compound & symmetry & system & theory & remark & result \\
\hline
RbNd(CO3)2 & C2/c & - & r2SCAN & - & volume 14.5 Å³/atom \\
Ca$_{3}$Pt$_{7}$Zn$_{2}$ & R$\bar{3}$m & - & r2SCAN & - & resistivity times mean free path along worst axis 32.9 ×10⁻¹⁶ Ω m² \\
BaSeS$_{2}$ & P$\bar{4}$2$_{1}$m & - & r2SCAN + spin-orbit coupling & - & undoped Seebeck coefficient with scattering by density of states (900 K) -772 μV/K \\
La2Ti2O7 & P21 & - & AM05 & - & mean electron mass 1.41 m_e \\
Cd$_{3}$ZnSSe$_{3}$ & P3m1 & -0.75% uniaxial strain along [1-100] & PBE0-1/3 & - & calculated smallest direct gap 2.773 eV \\
Cs$_{3}$NaNp$_{2}$Se$_{6}$ & C2/m & - & r2SCAN+rVV10 & - & electron density of states mass 15 m_e; effective density of conduction states at 300 K 1.5e+21 per cm³; distance to the next conduction band of its spin 0.07 eV; hole mass 16 m_e; hole density of states mass 7.9 m_e; effective density of valence states at 300 K 5.6e+20 per cm³ \\
NaCl-type PaAs & - & - & PBEsol + spin-orbit coupling & - & resistivity rise at 300 K 0.35 % per K; resistivity at 77 K 2.5 μΩ cm; resistivity of 8nm wire along best of three axes at 300 K 25 μΩ cm; current weighted mean free path at 300 K 15 nm; Drude lifetime at 300 K 59 fs; electronic thermal conductivity by Wiedemann Franz at 300 K 53 W/(m K) \\
Ba2Mg2P3 & C2/m & at 600 K & r2SCAN+rVV10 & - & median free path (heat carriers) 26 nm; median speed (heat carriers) 2.6 km/s; median lifetime (heat carriers) 9.8 ps \\
Ba$_{6}$TeSe$_{3}$S$_{2}$ & C2/m & conduction electrons & HSE06 + spin-orbit coupling & - & Seebeck coefficient at 900 K (doping 1e+18 per cm³) -636 μV/K; Seebeck coefficient at 900 K (doping 1e+19 per cm³) -438 μV/K; Seebeck coefficient at 900 K (doping 1e+20 per cm³) -244 μV/K; Seebeck coefficient at 900 K (doping 1e+21 per cm³) -84 μV/K \\
Ca$_{2}$PdCu$_{2}$ & Immm & - & r2SCAN & - & states at the Fermi level per eV per atom of its element (Ca 3d) 0.37; states at the Fermi level per eV per atom of its element (Pd 4d) 0.16; states at the Fermi level per eV per atom of its element (Cu 3d) 0.074 \\
ZnGeSe$_{3}$ & R$\bar{3}$ & - & MACE-MPA-0 (machine-learned potential) & - & lowest optical phonon at the zone centre (negative if imaginary) 48.87 cm⁻¹ \\
SrBi$_{2}$Cu$_{2}$O$_{4}$Se$_{2}$ & I4/mmm & - & r2SCAN+rVV10 & - & electrons per atom (filled shells, Bi 6s) 1.6; band centre from the Fermi level (filled shells, Bi 6s) -8.35 eV; electrons per atom (filled shells, Bi 6p) 1.5; band centre from the Fermi level (filled shells, Bi 6p) -3.23 eV; electrons per atom (filled shells, Cu 3d) 9.6; band centre from the Fermi level (filled shells, Cu 3d) -2.56 eV \\
ZrSnO$_{3}$ & R$\bar{3}$ & Sn 3d, reference: white tin, in space group 141 & r2SCAN & - & binding energy from the valence band top 485.81 eV; binding energy shift 0.91 eV; initial state part of the shift -0.84 eV; screening part of the shift 1.75 eV \\
Ba$_{3}$SrRe$_{2}$O$_{9}$ & P6$_{3}$/m & - & r2SCAN & - & rms displacement at 298 K (Ba, c) 0.102 Å; rms displacement at 298 K (Ba, perpendicular to c) 0.093 Å; rms displacement at 298 K (Sr, c) 0.066 Å; rms displacement at 298 K (Sr, perpendicular to c) 0.073 Å; rms displacement at 298 K (Re, c) 0.067 Å; rms displacement at 298 K (Re, perpendicular to c) 0.063 Å \\
Cs$_{2}$SnF$_{6}$ & P$\bar{3}$m1 & - & r2SCAN & without LO-TO splitting & top optical phonon 556 cm-1 \\
SrZr$_{4}$(PO$_{4}$)$_{6}$ & R$\bar{3}$ & aluminum-on-zirconium substitution (Al$_{Zr}$), site 6c at 0 0 0.15 & HSE06 & further charges may be stable & transition level above valence band (0/-1) 0.86 eV; transition level below conduction band (0/-1) 5.55 eV \\
La$_{2}$N$_{2}$Te & C2/c & neutral tellurium vacancy (V$_{Te}$), Te-rich & r2SCAN & - & defect formation energy 3.20 eV \\
K$_{2}$NpW$_{3}$O$_{12}$ & R$\bar{3}$m & - & r2SCAN & - & sizes of spin moments (with spin-orbit coupling, Np) 2.36 μB \\
RbY$_{2}$TlS$_{4}$ & P$\bar{6}$m2 & - & PBEsol+SOC & - & elastic constant C13 29.26 GPa; elastic constant C33 87.29 GPa; elastic constant C44 26.12 GPa; Poisson's ratio (Hill average) 0.262; longitudinal speed of sound in a polycrystal 4.203 km/s; transverse speed of sound in a polycrystal 2.386 km/s \\
Y$_{3}$AlH & Pm$\bar{3}$m & - & r2SCAN & - & energy of formation -0.32 eV/atom \\
cesium iridium sulfide CsIrS2 & P63/mmc, no. 194 & - & LDA & - & volume 20.9 Å³/atom \\
SrTiN2 & P4/nmm & Li on Sr's site, in the growth that favours it most & r2SCAN with HSE06 band edges & - & formation energy with Fermi level at valence band top (charge 0) 2.85 eV; formation energy with Fermi level at valence band top (charge -1) 2.87 eV \\
ThIrSi3 & I4mm & - & r2SCAN & - & electrons per atom (filled shells, Si 3p) 2.6; band centre from the Fermi level (filled shells, Si 3p) -4.40 eV \\
C14 ScRu$_{2}$ & - & - & r2SCAN & - & absorption of a small sphere in water (400 to 700 nm) 9.8 μm²/μm³; absorption of a small sphere in water (700 to 1350 nm) 3.0 μm²/μm³ \\